DFT-r2SCAN predicts that CuGe₂Sb₃ (space group Imm2, No. 44) has a unit cell volume (Z = 2) of 332.8 Å³.
MS-PBEl predicts that Ti2Pt2NiCuAl2 (space group P-4m2) has a conventional cell volume (8 atoms) of 113.0 Å³.
r2SCAN+U gives SrCuF₄ (space group I4/mcm, No. 140) a cell volume (Z = 4) of 338.9 Å³.
DFT-r2SCAN predicts that K₂PdH₆ (space group Fm-3m, No. 225) has a unit cell volume (36 atoms) of 538.1 Å³.
DFT-PBEsol predicts that Mn2Ag2AsS6 (space group C2) has a unit cell volume of 391.3 Å³, a number of atoms in the cell of 22 and a volume per atom of 17.79 Å³.
r2SCAN+rVV10 predicts that CrTa₂Re₂O₁₅ (space group C2, No. 5) has a volume of the unit cell of 1053 Å³ and a number of atoms in the cell of 80.
r2SCAN+D4 gives TaNbO₅ (space group P-1, No. 2) a volume of the unit cell (Z = 2) of 167.0 Å³ and a volume per atom of 11.93 Å³.
rev-vdW-DF2 gives WTe3Se8 (space group R-3m) a unit cell volume (hexagonal axes, Z = 3) of 1007 Å³.
PET-OMat-S (machine-learned potential) gives Ti₂In₃ (space group P4/m, No. 83) a unit cell volume (10 atoms) of 201.3 Å³.
HSE06+D3 gives Zn₄TeSe₃ (space group R-3m, No. 166) a unit cell volume (hexagonal axes) of 1182 Å³ and a number of formula units Z of 6.
HISS predicts that chromium(III) fluoride (CrF₃) (space group R-3c, No. 167) has a unit cell volume (hexagonal axes, Z = 6) of 296.0 Å³.
r2SCAN+rVV10 gives Pd₃Se₂ (space group R32, No. 155) a conventional cell volume (hexagonal axes) of 279.0 Å³ and a number of formula units Z of 3.